First-principles data

Co₂Ni₉As (P4/mmm, No. 123) was studied in PBEsol+DMFT, where its electronic specific heat coefficient equals 247.9 mJ/(mol K²).
A two-dimensional (2D) nanosheet of Hf₂VTe₆ (C2/m, No. 12) (1 layer) was studied in PBEsol+DMFT, where its electronic specific heat coefficient equals 66.231 mJ/(mol K²).
Within PBEsol+DMFT, TiFe₄In (F4̄3m, No. 216) (+0.8% biaxial strain in the (111) plane) is found to have an electronic specific heat coefficient of 63.30 mJ/(mol K²).
Fe₆SiSnGe (P6̄, No. 174) was studied in PBEsol+DMFT, where its electronic specific heat coefficient equals 306.18 mJ/(mol K²).
MoFe₄Au (F4̄3m, No. 216) (-2% biaxial strain in the (001) plane) was studied in PBEsol+DMFT, where its electronic specific heat coefficient equals 77.64 mJ/(mol K²).
Within PBEsol+DMFT, Al₂Co₇Ni (P3m1, No. 156) (at 20 GPa) is found to have an electronic specific heat coefficient of 104.1 mJ/(mol K²).
Within PBEsol+DMFT, the (100) facet of lanthanum cobalt oxyphosphide (LaCoPO) (P4/nmm, No. 129) (5.8 Å film) is found to have an electronic specific heat coefficient of 4.044 mJ/(mol K²).
CaCo₂SiP(100) surface (I4mm, No. 107) (5.7 Å film) was studied in PBEsol+DMFT, where its electronic specific heat coefficient equals 13.435 mJ/(mol K²).
A two-dimensional (2D) nanosheet of Hf₂VS₄Se₂ (C2/m, No. 12) (2 layers) was studied in PBEsol+DMFT, where its electronic specific heat coefficient equals 41.148 mJ/(mol K²).
NaTi₂O₄ (Imm2, No. 44) was studied in PBEsol+DMFT, where its electronic specific heat coefficient equals 3.241 mJ/(mol K²).
Within PBEsol+DMFT, MnGa2Al6 (P-62c) is found to have an electronic specific heat coefficient of 7.335 mJ/(mol K²).
Within PBEsol+DMFT, Co₅CuAl₄ (P4/mmm, No. 123) is found to have an electronic specific heat coefficient of 17.44 mJ/(mol K²).